Simulation summary

Q: What does r2SCAN+rVV10 give for FrPrTe2 in R-3m?
A: The effective mass of electrons is 0.47 m_e.

Task: estimate the PBEsol result for NiZnSc4Mg4 in Cmmm.
Answer: Debye temperature from elastic wave velocities 353.4 K

Q: What does HSE06 give for RaAs2F12 in P1?
A: The theoretical band-gap energy is 8.0 eV.

Task: estimate the r2SCAN+rVV10 with HSE06 band edges result for F-43m ScNiSb(110) on F-43m ZnTe(110).
Answer: VBO (ScNiSb − ZnTe) 1.34 eV and CBO (ScNiSb − ZnTe) -0.33 eV

Task: estimate the rVV10 result for an isolated sheet of ordered MoS0.6Se1.4 in Cm (1L).
Answer: cleavage energy Ecl 0.5 J m-2

Q: What does r2SCAN+rVV10 give for SnZnCu2Te2S2 in C2?
A: The shear modulus is 27 GPa and the elastic modulus is 72 GPa.

Q: What does r2SCAN give for BaCo4Ge6 in I-42m?
A: The shear modulus is 53.3 GPa, the elastic modulus is 139 GPa, the Poisson's ratio σ is 0.31, the mass density is 7.60 g cm⁻³, the bulk modulus is 119 GPa and the universal anisotropy is 4.3.

Q: What does r2SCAN give for ordered Cd0.875Zn0.125Se in P3m1?
A: The softest optical mode frequency at q = 0 (negative if unstable) is 17.03 cm^-1, the directionally averaged lattice thermal conductivity κL at 300 K is 4.518 W/m-K, the basal-plane (⊥ c) lattice thermal conductivity at T = 300 K is 4.658 W/m-K, the c-axis lattice thermal conductivity at 300 K is 4.237 W/m-K and the isotopically pure lattice thermal conductivity κ_pure at 300 K, averaged over x, y and z is 4.598 W/m-K.

Q: What does r2SCAN give for YAlS3 in Pnma?
A: The S rms displacement from equilibrium along a, ⟨u_a²⟩^(1/2), at 298 K is 0.084 Å, the rms displacement of S along the b axis at 298 K is 0.087 Å and the 298 K rms displacement ⟨u_c²⟩^(1/2) of sulfur atoms is 0.086 Å.

Task: estimate the r2SCAN+U result for Rb2NpF7 in C2/c.
Answer: per-atom electron population of the occupied Rb(4p) states 6.0, occupied Rb 4p band centre relative to the VBM -7.47 eV, per-atom electron population of the occupied Np(6d) states 1.3, occupied Np 6d band centre relative to the VBM -3.62 eV, per-atom electron population of the occupied Np(5f) states 3.3 and occupied Np 5f band centre relative to the VBM -1.53 eV

Q: What does r2SCAN give for Zn2LiCsH6 in C2/c?
A: The density-of-states mass of conduction electrons is 0.66 m_e, the NC (300 K) is 1.3e+19 per cm³, the ΔE to next CB is 0.33 eV, the effective mass (holes) is 1.5 m_e, the hole DOS effective mass is 1.8 m_e and the Nv at 300 K is 6.1e+19 per cm³.

Task: estimate the r2SCAN result for pyrochlore Sn2Bi2O7 in Fd-3m.
Answer: EFG tensor eigenvalue Vzz for Bi -25.8 ×10²¹ V/m², asymmetry parameter of the electric field gradient at Bi 0.00, magnitude of the Bi quadrupole coupling constant 263 MHz, frequency of the uppermost Bi NQR line 43.9 MHz, EFG tensor eigenvalue Vzz for Sn 6.92 ×10²¹ V/m² and asymmetry parameter of the electric field gradient at Sn 0.00

Q: What does rev-vdW-DF2 give for Ge5Te6 in R-3m?
A: The volume is 27 Å^3/atom.

Task: estimate the PET-OMat-S (machine-learned potential) result for ZrPd4Pt4 in Cm.
Answer: formation energy -0.5 eV atom⁻¹

Q: What does r2SCAN+rVV10 give for Cu2Rb2GeCl6 in C2/m?
A: The volume is 26 Å^3/atom.

Q: What does r2SCAN give for hexagonal diamond Sn in P63/mmc?
A: The average QTAIM charge of Sn is 0.00 e.